Calculated properties

r²SCAN gives TlPuO3(SeO3) (space group P1) a site moments (Pu) of 0.98 μB.

r²SCAN predicts that YAg2F6 (space group Immm) has a site moments (Ag) of 0.34 μB.

r²SCAN predicts that Fe2AlSi (space group Pm-3m) has a site moments (Fe) of 0.21 μB.

r2SCAN+U+rVV10 gives TlMgVBr6 (space group C2) a site moments (V) of 1.86 μB.

r²SCAN gives Li7RhO6 (space group R3) a site moments (Rh) of 0.89 μB.

r²SCAN gives Ba2CmF8 (space group C2/m) a site moments (Cm) of 5.57 μB.

r2SCAN+U+rVV10 gives Cs3KMn2Br9 (space group P-3m1) a site moments (Mn) of 4.30 μB.

r2SCAN+U predicts that Bi2CuMnO6 (space group C2) has a site moments (Cu) of 0.61 μB and a site moments (Mn) of 2.70 μB.

r²SCAN predicts that CsMgZnF6 (space group Imma) has a site moments (Zn) of 0.29 μB.

r2SCAN+rVV10 predicts that RbPuSiSe4 (space group P-1) has a site moments (Pu) of 4.86 μB.

r²SCAN predicts that FePd (space group Pmma) has a site moments (Fe) of 3.31 μB and a site moments (Pd) of 0.37 μB. In the lab, FePd (CuAu (L1_0) type, ordered, P4/mmm) shows an ordered moment of 0.3 μB (for Pd, extrapolated to 0 K, neutron diffraction and magnetization). In the lab, FePd (CuAuI type, P4/mmm) shows an ordered moment of 2.85 μB (for Fe).

r2SCAN+U gives Li2CePuF8 (space group I-4) a site moments (Ce) of 0.95 μB and a site moments (Pu) of 4.45 μB.

r²SCAN gives Na2Hg(HF2)F4 (space group Pnnm) a site moments (Hg) of 0.34 μB.

r²SCAN gives UCoGe (space group Pnma) a site moments (U) of 2.02 μB, a site moments (Co) of -1.38 μB and a site moments (Ge) of -0.07 μB.

r²SCAN predicts that Y4ZrSi3 (space group P-31m) has a site moments (Zr) of 0.08 μB.

r²SCAN predicts that Hf4Cr2In5 (space group P2/m) has a site moments (Cr) of 2.68 μB.

r2SCAN+U predicts that NaLi2CrF6 (space group R3) has a site moments (Cr) of 2.41 μB.

r2SCAN+U predicts that FeCrF6 (space group R-3) has a site moments (Fe) of 4.10 μB, a site moments (Cr) of -2.36 μB and a site moments (F) of 0.07 μB.

r2SCAN+U gives SrCa2CuF8 (space group P-1) a site moments (Cu) of 0.79 μB.

r²SCAN predicts that Fe4Ni5Pt4 (space group I4/m) has a site moments (Fe) of 3.27 μB and a site moments (Pt) of 0.37 μB.

r2SCAN+U predicts that NaMnCrCl6 (space group P-31c) has a site moments (Mn) of 4.50 μB and a site moments (Cr) of 2.76 μB.

r²SCAN predicts that Sc2Cr3Si4 (space group P21/c) has a site moments (Sc) of -0.19 μB.

r²SCAN gives MnPtSb (space group F-43m) a site moments (Mn) of 4.12 μB, a site moments (Pt) of 0.09 μB and a site moments (Sb) of -0.08 μB. When it is measured, the ordered moment is 4.02 μB (half-Heusler, for Mn, spin moment only, XMCD sum rules).

r²SCAN gives Mn5Ga2Si (space group I4/mmm) a site moments (Ga) of -0.11 μB and a site moments (Si) of -0.10 μB.

r²SCAN predicts that Eu2CrH6 (space group Fm-3m) has a site moments (Eu) of 6.71 μB and a site moments (Cr) of -1.50 μB.

r2SCAN+U gives Cs2RbMnO4 (space group Imm2) a site moments (Mn) of 1.56 μB.

r²SCAN predicts that SrNi5 (space group P6/mmm) has a site moments (Sr) of -0.05 μB.

r2SCAN+U predicts that Na2PbUBr8 (space group P2/m) has a site moments (U) of 1.97 μB.

r²SCAN predicts that Sc6Pd2S (space group P2_1/c) has a site moments (Pd) of 0.04 μB.

r²SCAN predicts that LiBa3RuIrO9 (space group P6_3mc) has a site moments (Ru) of 1.30 μB and a site moments (Ir) of -0.98 μB.

r²SCAN gives SrCu3Rh4O12 (space group Im-3) a site moments (Cu) of -0.03 μB, a site moments (Rh) of 0.14 μB and a site moments (O) of 0.03 μB.

r2SCAN+U predicts that TlCr(PO4)2 (space group R-3) has a site moments (Tl) of -0.20 μB and a site moments (Cr) of 1.71 μB.